Computed values

DFT-r2SCAN gives Ba2Pd2Ag in Immm an Im ε_inter at ħω = 0.5 eV of 20, an Im ε_inter at ħω = 0.75 eV of 27, an Im ε_inter at ħω = 1 eV of 22, an Im ε_inter at ħω = 1.25 eV of 13, an Im ε_inter at ħω = 1.5 eV of 11 and an Im ε_inter at ħω = 2 eV of 13. DFT-r2SCAN predicts that NdMn4Al8 in I4/mmm (remark: 4f moments left out) has a maximum local moment m_max of 2.87 μB, a μ_0M_s of 0.00 T, an absolute value of the spin polarization at EF of 0.00 % and an E(lowest non-FM order) − E(FM) of -8 meV per magnetic atom. r2SCAN+rVV10 predicts that Sc7In3 in Immm (remark: the magnetic order is undecided) has a maximum local moment m_max of 0.45 μB, a μ_0M_s of 0.19 T, an absolute value of the spin polarization at EF of 68 % and an E(lowest non-FM order) − E(FM) of 2 meV per magnetic atom. DFT-PBEsol gives Ni2CuSn in Fm-3m ([110] axis strained uniaxially by +1%) a near-Fermi-level density of states (DOS, window half-width ≈ 0.2 eV) of 0.545 states/eV per atom, a ⟨vF⟩ of 6.135 10⁵ m/s, an energy difference ΔE with respect to the unstrained lattice of 0.174 meV atom⁻¹ and a uniaxial stress (+ tensile, − compressive) of 0.261 GPa.